formula, symmetry, method, remark, energy per atom referenced to the P4/mmm atomic arrangement [meV atom⁻¹]
orthorhombic Pb2SeTe, "Imma, #74", r²SCAN+rVV10, doubtful: it includes the strain energy of another functional's geometry, -15.11